We ran r²SCAN shifted to the HSE06 gap on CsRbMgPb in P21/m and found that its refractive index at 589 nm (at 52° from a) is 2.48, its refractive index at 589 nm (along b) is 2.90 and its refractive index at 589 nm (at 36° from c) is 2.28.
We ran r²SCAN with spin–orbit coupling on CoLa2N in Immm and found that its orbital moments (spins along [0 1 0.01], Co) is 0.058 μB.
When GaInS5Sr2 in Cmc21 is calculated with r²SCAN, the mean Bader charge (Sr) is 1.56 e, the mean Bader charge (In) is 1.42 e, the mean Bader charge (Ga) is 1.30 e and the mean Bader charge (S) is -1.17 e.
We ran r²SCAN+rVV10 on In2Nb3S6 in R32 and found that its colour CIELAB (L*) is 67, its colour CIELAB (a*) is 0.00, its colour CIELAB (b*) is -7 and its colour CIELAB (C*) is 7.